Calculated properties

r2SCAN+rVV10 gives Cs2EuNb6Br18 [R-3, no. 148] a net moment of 0.3 μB/atom.

r2SCAN+rVV10 with HSE06 band edges predicts that a P63/mmc MgMoN2(0001)/Pnma Ca2GeO4(010) stack has a valence offset (film less substrate) of 5.67 eV and a conduction offset (film less substrate) of 1.49 eV.

DFT-r2SCAN gives Fe2PtAu [Pmmm, no. 47] a bulk modulus of 179 GPa.

r2SCAN+rVV10 predicts that Ba2ZnSnSe5 [Cmc21, no. 36] has a field gradient Vzz (Zn) of 5.48 ×10²¹ V/m², a field gradient's asymmetry (Zn) of 0.55, a quadrupole coupling size (Zn) of 16.2 MHz, a highest NQR line (Zn) of 4.60 MHz, a field gradient Vzz (Sn) of -10.1 ×10²¹ V/m² and a field gradient's asymmetry (Sn) of 0.25.

DFT-r2SCAN gives a (101)-oriented surface of RbF·H2O [Pnma, no. 62] (terminated by RbO2 over 2 H) a surface energy of 0.2 J/m2.

DFT-r2SCAN gives Sr2Ga5Ge [Cmcm, no. 63] a nearest neighbours (Ga–Ga) of 2.48 Å, a nearest neighbours (Ga–Ge) of 2.54 Å, a nearest neighbours (Sr–Ga) of 3.21 Å and a nearest neighbours (Sr–Ge) of 3.33 Å.

r2SCAN+rVV10 with HSE06 band edges predicts that P6422 TaSi2(10-10) on Fm-3m CaF2(110) (remark: this method failed a lab check: a barrier's change between two metals on one substrate) has an electron barrier of 2.57 eV and a hole barrier of 6.92 eV.

r2SCAN+U gives KNaMnO2 [Cccm, no. 66] a shear modulus of 28.6 GPa, a Young's modulus of 73.7 GPa, a Poisson ratio of 0.29, a density of 3.20 g/cm³, a hydrostatic bulk modulus of 54.7 GPa and a universal anisotropy index of 0.42.

r2SCAN+rVV10 predicts that BaUI6 [Cc] has a mean Bader basin volume (Ba) of 30.0 Å³, a mean Bader basin volume (U) of 21.9 Å³ and a mean Bader basin volume (I) of 51.7 Å³.

DFT-HSE06 predicts that In 3d5/2 core-level photoemission in In3GaN4 [Cm, no. 8] has a binding energy from the valence band top of 440.07 eV.

HSE06 + SOC predicts that As2Se3 [P-3m1] has a undoped Seebeck coefficient with scattering by density of states (600 K) of -657 μV/K and a undoped Seebeck coefficient with scattering by density of states (900 K) of -429 μV/K.

DFT-r2SCAN predicts that Na3LiRuO5 [P-1] has an electrons per atom (filled shells, Ru 4d) of 5.4, a band centre from the valence band top (filled shells, Ru 4d) of -4.76 eV, an electrons per atom (filled shells, O 2p) of 5.0 and a band centre from the valence band top (filled shells, O 2p) of -2.59 eV.

r2SCAN+rVV10 predicts that RbMgAuS2 [Cmme, no. 67] has a volume of 25 Å³/atom.

r2SCAN+rVV10 predicts that the (0001) surface of SrMg5Sb4 [P-3m1] has a surface ionization energy of 4.2 eV.

DFT-r2SCAN gives YAlC [Cmcm] a resistivity at 300 K (a) of 32 μΩ cm, a resistivity at 300 K (b) of 29 μΩ cm and a resistivity at 300 K (c) of 14 μΩ cm.

r2SCAN+rVV10 shifted to the HSE06 gap gives LaAgMgTe3 [P21/m, no. 11] a refractive index at 589 nm (along b) of 3.65, a refractive index at 589 nm (at 6° from c) of 3.71 and a refractive index at 589 nm (nearly perpendicular to the bc plane) of 3.81.